DFT results

Li8TaNb7O24 (R3), tantalum-site tungsten by r2SCAN with HSE06 band edges (remark: further charges may be stable) -> (+/0) donor level above the valence band 4.21 eV, (+/0) donor level below the conduction band 0.83 eV
wurtzite AlN (P6_3mc), gallium–boron defect pair (Ga_Al–B_Al) by PBE0 -> (+/0) donor level above the valence band 0.91 eV
MgZrN2 (I41/amd), Nb on Zr's site by r2SCAN with HSE06 band edges -> (+/0) donor level above the valence band 1.59 eV, (+/0) donor level below the conduction band 0.00 eV
tetradymite-type Sb2Te2Se, antimony-site tin by r2SCAN+rVV10 with HSE06 band edges -> (0/-) acceptor level above the valence band 0.00 eV, (0/-) acceptor level below the conduction band 0.34 eV
PtO2N2 (R-3m), nitrogen vacancy by r2SCAN+rVV10 with HSE06 band edges -> (+/0) donor level above the valence band 0.87 eV, (+/0) donor level below the conduction band 2.48 eV, (0/-) acceptor level above the valence band 2.28 eV, (0/-) acceptor level below the conduction band 1.07 eV
TiSn2O4 (P4_2/mbc), oxygen-site nitrogen, site multiplicity 8, Wyckoff letter h, frac. coords 0.1 0.62 0 by r2SCAN with HSE06 band edges (remark: further charges may be stable) -> (0/-) acceptor level above the valence band 0.30 eV, (0/-) acceptor level below the conduction band 1.66 eV
cubic In2O3, zirconium–zinc defect pair (Zr_In–Zn_In) by r²SCAN -> (2+/+) double donor level above the valence band -0.37 eV, (+/0) donor level above the valence band 0.17 eV
chalcopyrite CuInTe2, copper-site vanadium by r2SCAN+rVV10 with HSE06 band edges -> (2+/+) double donor level above the valence band 0.03 eV, (2+/+) double donor level below the conduction band 1.00 eV, (+/0) donor level above the valence band 0.92 eV, (+/0) donor level below the conduction band 0.10 eV
15R-SiC (R3m), interstitial H by HSE -> (+/-) transition level above the valence band 1.79 eV, (+/-) transition level below the conduction band 1.06 eV
Mg2In2Se5 (P-3m1), magnesium-site lithium by r2SCAN+rVV10 with HSE06 band edges -> (0/-) acceptor level above the valence band 0.50 eV, (0/-) acceptor level below the conduction band 0.95 eV
BaBiBS4 (C2/m), antisite barium on the bismuth sublattice by r2SCAN with HSE06 band edges -> (+/-) transition level above the valence band 0.93 eV, (+/-) transition level below the conduction band 1.85 eV
melt-quenched amorphous N0.5714Si0.4286, nitrogen-site selenium, average over sites by HSE (remark: this method failed its lab check in oxides; a learned potential made the glass) -> (2+/+) double donor level above the valence band 0.15 eV, (2+/+) double donor level below the conduction band 4.06 eV, (+/0) donor level above the valence band 2.47 eV, (+/0) donor level below the conduction band 1.74 eV, (0/-) acceptor level above the valence band 2.33 eV, (0/-) acceptor level below the conduction band 1.88 eV